First-principles data

According to r2SCAN meta-GGA, V<sub>8</sub>N (#136) has a bare Drude plasma energy of 3.81 eV, a lowest of the three principal unscreened plasma energies of 3.15 eV, an energy of the lowest plasmon mode of 12.52 eV, a solar absorptance of an opaque sample of 39 %, a luminous transmittance of a 10 nm thick film of 19 % and a hyperbolic bandwidth of 0.00 eV.
At the r2SCAN+rVV10 level, Rb<sub>2</sub>NaZrCl<sub>6</sub> (#225) shows a convex hull distance ΔE<sub>hull</sub> of 37 meV atom⁻¹, a cohesive energy E<sub>c</sub> of 3.88 eV/atom and a mass density of 2.95 g cm⁻³.